We ran r2SCANh on scheelite-type hafnium germanate and found that its unit cell volume is 246.2 Å³ and its number of atoms in the cell is 24.